Task: estimate the DFT (r2SCAN) result for Ge1 N2 Sc1 Ti2 (P63mc).
Answer: cell volume 148.7 Å³ and number of atoms in the cell 12

Task: estimate the r2SCAN+rVV10 result for Ca1 I8 Li6 (Fm-3m).
Answer: cell volume 1753 Å³ and number of formula units Z 4